r²SCAN+rVV10 run on Sb4P6Se18(100) in #14, terminated by 2 Se, with Se beneath finished: tensile surface stress averaged over directions = 0.2 N/m
r2SCAN run on YLuAl2O6 in P-3m1, +2% uniaxial strain along [1-100], other dimensions held finished: hole mass (harmonic mean over directions) = 1.265 m_e, energy relative to the unstrained cell = 3.484 meV/atom, uniaxial stress, positive in tension = 5.372 GPa
r2SCAN run on LiIn2S4 in Fd-3m finished: spin polarisation of the current, negative for the minority spin = -98 %, lowest plasma frequency of any direction = 1.52 eV, highest plasma frequency of any direction = 1.52 eV, resistivity times mean free path = 43.8 10⁻¹⁶ Ω m², resistivity times mean free path, along the best axis = 43.8 10⁻¹⁶ Ω m², resistivity times mean free path, along the worst axis = 43.8 10⁻¹⁶ Ω m²
r²SCAN with HSE06 band edges run on In2AlN3 in Cmc21, O on N's site, site 8b at 0.15 0.18 0.6, in equilibrium with the phases into which the crystal would decompose (remark: further charges may be stable) finished: formation energy with Fermi level at valence band top (charge +1) = -1.47 eV
r2SCAN run on RhLaCa2 in #63 finished: plasma energy = 1.7 eV, root mean square Fermi speed = 0.30 ×10⁶ m/s, states of both spins at Fermi level = 0.39 per eV per atom, electron phonon coupling lambda = 0.14, transport electron phonon coupling = 0.14, phonon energy below which half of the transport coupling lies = 8.5 meV
r²SCAN shifted to the HSE06 gap run on Mg4GeSi in P4/mmm finished: refractive index at long wavelengths = 3.61, electronic permittivity = 13.1, refractive index at 589 nm = 4.69, birefringence at long wavelengths = 0.001, birefringence at 589 nm = 0.008, onset of direct absorption at 1 per μm = 2.25 eV
r2SCAN run on Ruddlesden-Popper Ba2PbO4 in I4/mmm finished: electrons per atom (filled shells, O 2p) = 5.2, band centre from the valence band top (filled shells, O 2p) = -1.24 eV
DD-RSH-CAM run on Be2Ge2As3P in C2, Sb on Ge's site finished: transition level above valence band (+1/0) = 1.30 eV, transition level below conduction band (+1/0) = 0.04 eV
r²SCAN+rVV10 run on ThMnBa3S6 in #167 finished: volume = 27 Å³ per atom
N12 run on Co2Nb3TaSi4 in #5 finished: density of states within about 0.2 eV of the Fermi level = 0.641 states/eV per atom
r2SCAN run on monoclinic HfO2 in #14, complex of C on the O site and H in an interstitial position (C(O)–H(i)) (remark: C_O–H_i(+5) may not be converged) finished: metastable transition level above valence band (+6/+5) = -0.14 eV, metastable transition level above valence band (+5/+4) = 1.59 eV
r2SCAN run on WMgBaO5 in #2 finished: formation energy = -2.8 eV per atom
r²SCAN shifted to the HSE06 gap run on Nd2V2O4(SeO3)4·H2O in #15 finished: refractive index at long wavelengths = 1.95, electronic permittivity = 3.81, refractive index at 589 nm = 2.00, birefringence at long wavelengths = 0.034, birefringence at 589 nm = 0.046, Abbe number = 25
r2SCAN run on Nb2BaO6 in #55 finished: electrons per atom (filled shells, Ba 5p) = 5.9, band centre from the valence band top (filled shells, Ba 5p) = -10.35 eV, electrons per atom (filled shells, Nb 4d) = 2.5, band centre from the valence band top (filled shells, Nb 4d) = -3.69 eV, electrons per atom (filled shells, O 2p) = 4.9, band centre from the valence band top (filled shells, O 2p) = -2.29 eV
r2SCAN run on ZnRh4Zr5 in #123 finished: permittivity at 633 nm (ε1) = -6.0, permittivity at 633 nm (ε2) = 16
HSE06 run on SnCrF4 in #109 finished: theoretical band gap = 3.5 eV